When MoVSe4 (P-6m2) is calculated with rVV10, the cell volume V (Z = 1) is 127.1 Å³ and the volume per atom is 21.19 Å³. When Mg₈RuGa₂ (C2/m, #12) is calculated with r²SCAN, the volume of the conventional unit cell (22 atoms) is 427.2 Å³.